Calculated properties

TlMgUCl6 (P-31c) | HSE06 | magnitude of the largest U magnetic moment within atomic spheres 2.72 Bohr magnetons
NaPb2MoF8 (P2/m) | HSE06 | magnitude of the largest Mo magnetic moment within atomic spheres 1.75 Bohr magnetons
RuP3O9 (#14) | HSE06 | magnitude of the largest Ru magnetic moment within atomic spheres 0.65 Bohr magnetons
La2VN2 (#12) | HSE06 | magnitude of the largest V magnetic moment within atomic spheres 0.56 Bohr magnetons
ZrNbO4 (#14) | HSE06 | magnitude of the largest Nb magnetic moment within atomic spheres 0.47 Bohr magnetons
SrLa3Mn4O12 (#229) | HSE06 | magnitude of the largest Mn magnetic moment within atomic spheres 3.29 Bohr magnetons
Ba3NbV2O9 (#8) | HSE06 | magnitude of the largest V magnetic moment within atomic spheres 1.47 Bohr magnetons